DFT results

[r2SCAN] fergusonite terbium orthoniobate(010) surface, terminated by 2 O, with Tb beneath: surface energy = 0.8 J m-2
[r2SCAN] Ca2Au5Ga3 in P-4m2, No. 115: calculated bandgap energy = 0.0 eV
[r²SCAN+rVV10] non-crystalline silicon-boron-hydrogen (67 at.% Si, 21 at.% B and 12 at.% H, mass density 2.285 g cm⁻³) (remark: a learned potential made the glass; this method failed its lab check; its conductivities tend to be low): κAF(100 K) = 0.407 W/(m·K), κAF(150 K) = 0.536 W/(m·K), κAF(200 K) = 0.610 W/(m·K), κAF(250 K) = 0.654 W/(m·K), κAF(400 K) = 0.712 W/(m·K), κAF(500 K) = 0.727 W/(m·K)
[G0W0+BSE] CaInCl3 in Cmcm, No. 63: binding energy Eb of the lowest-energy direct exciton = 0.809 eV, photon energy of the first optically allowed exciton resonance = 4.870 eV, BSE refractive index at 589 nm = 2.003
[r2SCAN] Rh12ZnB6 in Im-3, No. 204 (remark: metallic, and in good metals electrons carry most of the heat): Pugh ratio (K/G) = 3.23, longitudinal sound velocity = 5.62 km/s, shear wave velocity = 2.63 km/s, average speed of sound = 2.96 km/s, Debye temperature = 391 K, κL,min = 1.2 W/(m·K)
[r²SCAN+rVV10] Cu2CrS4 in I-42m, No. 121, at 600 K: lattice thermal conductivity (κl) along [100] = 5.3 W/(m·K), lattice thermal conductivity along the b axis = 5.3 W/(m·K), lattice thermal conductivity along [001] = 0.99 W/(m·K)
[r2SCAN] Sc6Mg5Ga in Cmmm: incompressibility = 56 GPa
[optB88-vdW] Hf4NbC2N3 in C2/m, No. 12, neutral point defect V_N (next to 6 Hf), 30-atom cell: mean density of states in a window of roughly ±0.4 eV centred on EF = 0.293 states/eV per atom
[HSE06] Na2OsBr6 in P2_1/c, No. 14: calculated bandgap energy = 1.5 eV
[r2SCAN] Ti4Cr2Si5 in Ibam, No. 72: Ti 3d partial density of states at the Fermi level per eV per Ti atom = 0.76, Cr 3d partial density of states at the Fermi level per eV per Cr atom = 0.90, Si 3p partial density of states at the Fermi level per eV per Si atom = 0.088
[HSE06] BaLa2(Te3O8)(TeO3)2 in C2/c, No. 15: calculated smallest valence-to-conduction band separation at the same k-point = 4.75 eV, bandgap calculated with spin–orbit coupling (SOC) = 4.48 eV, calculated minimum direct band gap with spin-orbit coupling = 4.72 eV
[r²SCAN+U] Ra2Fe2O5 in P4/mmm, No. 123: valence-band hole effective mass within the ab plane = 1.2 m₀
[HSE06+SOC] K2NiF4-type C2S, p-type conduction: (S²σ/τ)_max at T = 300 K = 18 ×10¹⁰ W/(m K² s), (S²σ/τ)_max at T = 600 K = 42 ×10¹⁰ W/(m K² s), (S²σ/τ)_max at T = 900 K = 61 ×10¹⁰ W/(m K² s)
[r²SCAN+rVV10 shifted to the HSE06 gap] Na3ThBr7 in Cm, No. 8: refractive index extrapolated to infinite wavelength = 1.75, high-frequency relative permittivity = 3.07, refractive index at a wavelength of 589 nm = 1.79, zero-frequency electronic birefringence Δn(0) = 0.006, birefringence at a wavelength of 589 nm = 0.007, Abbe number (νd) = 29
[r2SCAN] Ba2Cu2HfSe3S2 in C2/m: calculated bandgap energy = 0.4 eV
[r²SCAN+rVV10 with HSE06 band edges] BiOF(001) [P4/nmm] on top of GaAs(100) [F-43m]: valence band lineup (BiOF measured from GaAs) = -3.75 eV, conduction band lineup (BiOF measured from GaAs) = -0.855 eV